{"formula": "Ti₂Pt₃AuAl₁₄", "sg": "Amm2", "xc": "r2SCAN", "net moment per formula unit [μB]": 0.00}
{"formula": "NaCu₃ZrS₄", "sg": "P4̄3m", "xc": "r2SCAN", "net moment per formula unit [μB]": 0.00}
{"formula": "BaCu₂O₄", "sg": "P2/m", "xc": "r2SCAN", "net moment per formula unit [μB]": 0.00}
{"formula": "Pb₂IrO₆", "sg": "Pnnm", "xc": "r2SCAN", "remark": "the magnetic order is undecided", "net moment per formula unit [μB]": 0.00}